Simulation summary

Ba3Hf2O7 [I4/mmm, #139], nitrogen on the oxygen site (N_O), Wyckoff site 8g, x = 0, y = 0.5, z = 0.1, growth conditions minimizing the defect's E_form; r2SCAN with HSE06 band edges (remark: further charges may be stable); formation energy at the VBM for charge state 0: 1.72 eV; formation energy at the VBM for charge state -1: 3.79 eV
strontium titanate [P4mm, #99], chlorine on the oxygen site (Cl_O), 1b (0.5 0.5 0.02), allowed μi giving the lowest defect E_form; r2SCAN with HSE06 band edges (remark: further charges may be stable; By its imaginary polar vibration the perfect crystal would distort at 0 K, and these numbers are for the undistorted form); formation energy at the VBM for charge state 0: 2.57 eV